## SrLa2SnC (strontium lanthanum tin carbide) [P4/mmm]
r²SCAN results
energy above hull: 80 meV/atom
cohesive energy: 4.62 eV/atom
states at Fermi level: 0.18 per eV per atom
unenhanced Sommerfeld coefficient: 2.15 mJ/(mol K²)
density: 5.68 g/cm³
formation energy with spin-orbit coupling: -0.513 eV/atom

## Ac2IrBr (actinium iridium bromide) [R-3m]
r²SCAN+rVV10 results
energy above hull: 0.0 meV/atom
cohesive energy: 5.53 eV/atom
states at Fermi level: 0.26 per eV per atom
unenhanced Sommerfeld coefficient: 2.40 mJ/(mol K²)
density: 9.17 g/cm³
formation energy with spin-orbit coupling: -1.306 eV/atom

## CuAu8 intermetallic [I4/mmm]
r²SCAN results
energy above hull: 6 meV/atom
cohesive energy: 3.48 eV/atom
states at Fermi level: 0.27 per eV per atom
unenhanced Sommerfeld coefficient: 5.76 mJ/(mol K²)
density: 17.86 g/cm³
formation energy with spin-orbit coupling: -0.014 eV/atom

## Ba9Mg4H [I4/m]
r²SCAN results
energy above hull: 24 meV/atom
cohesive energy: 2.05 eV/atom
states at Fermi level: 0.83 per eV per atom
unenhanced Sommerfeld coefficient: 27.3 mJ/(mol K²)
density: 3.43 g/cm³

## Ru2TiGa intermetallic [P4/mmm]
r²SCAN results
energy above hull: 24 meV/atom
cohesive energy: 5.69 eV/atom
states at Fermi level: 0.65 per eV per atom
unenhanced Sommerfeld coefficient: 6.16 mJ/(mol K²)
density: 9.52 g/cm³

## W2Ir5Pt [Amm2]
r²SCAN results
energy above hull: 48 meV/atom
cohesive energy: 7.46 eV/atom
states at Fermi level: 0.60 per eV per atom
unenhanced Sommerfeld coefficient: 11.20 mJ/(mol K²)
density: 21.71 g/cm³
formation energy with spin-orbit coupling: -0.298 eV/atom

## SbTeSe [C2/m]
r²SCAN+rVV10 results
energy above hull: 48 meV/atom
cohesive energy: 2.82 eV/atom
states at Fermi level: 0.019 per eV per atom
unenhanced Sommerfeld coefficient: 0.15 mJ/(mol K²)
density: 5.96 g/cm³
formation energy with spin-orbit coupling: -0.146 eV/atom

## La5Ge2Sb2 [Cmce]
r²SCAN+rVV10 results
energy above hull: 27 meV/atom
cohesive energy: 5.04 eV/atom
states at Fermi level: 0.74 per eV per atom
unenhanced Sommerfeld coefficient: 15.75 mJ/(mol K²)
density: 6.42 g/cm³
formation energy with spin-orbit coupling: -1.168 eV/atom